formula  symmetry  case  theory  remark  effective mass of electrons [mₑ]
wolframite-type GaTaO4  P2/c  -  PBEsol  -  0.91
Na3Cr2TiS6 (sodium chromium titanium sulfide)  C2/m, #12  -  r2SCAN  -  1.90
Ga2SeTe2  Imm2  -  LDA  -  0.27
Li4IrO5 (lithium iridium oxide)  I4/m, #87  -  r2SCAN  -  3.50
FrCrMo2O8 (francium chromium molybdenum oxide)  P-3m1, #164  -  r2SCAN+U  -  2.30
PbBa2GeO6  P21, #4  -  PBEsol  -  0.52
LiScSi2O6  P21/c  -  r2SCAN  -  4.90
Nd2ONCl  P3m1, #156  -  r2SCAN  -  0.50
GaSeF  Pnnm, #58  -  r2SCAN+rVV10  -  0.29
BiSbSe2Te  Cm, #8  -  r2SCAN+D3(BJ)  -  0.24
Y2Sc2AlN5 (yttrium scandium aluminum nitride)  R-3m, #166  -  r2SCAN  -  0.28
manganese orthostannate  Imma, #74  -  r2SCAN+U  -  0.29
Ba2CaPbTe4 (barium calcium lead telluride)  P2/m, #10  -  PBEsol  doubtful  0.39
Mg2HgZnS4 (magnesium mercury zinc sulfide)  I-42m, #121  +2.25% shear strain between [100] and [001]  vdW-DF-cx  -  0.19
BiSb3P4Se4  P1, #1  -  vdW-DF-cx  doubtful  0.37
LaInAs2O8  I-4, #82  -  r2SCAN  -  0.35
KTl2AuO2 (potassium thallium gold oxide)  Pnnm, #58  -  r2SCAN+rVV10  -  0.58
K2YNb6Cl18 (potassium yttrium niobium chloride)  R-3, #148  -  r2SCAN  -  46.00
yttrium oxytelluride  I4/mmm, #139  +2% biaxial strain in the (110) plane  LDA  doubtful  1.83
K5Na3Cl8 (potassium sodium chloride)  R-3m, #166  -  r2SCAN+rVV10  -  0.44
Al2Cu2GeO6  C2/m, #12  -  PBEsol  -  0.61
BaPd2F6 (barium palladium fluoride)  I4/mmm, #139  -  r2SCAN  -  1.80
Zn3BeS2TeSe  Amm2, #38  -  PBEsol+U  -  0.21
C15H18Cl2O3  P-1, #2  -  r2SCAN+rVV10  -  4.00